According to r2SCAN+rVV10, La<sub>2</sub>Ni<sub>2</sub>Te in P-6m2 has a volume of the unit cell (5 atoms) of 124.7 Å³. At the r²SCAN level, RuAl<sub>2</sub> in I4/mmm shows a volume of the unit cell (6 atoms) of 82.22 Å³ and a volume per atom of 13.70 Å³.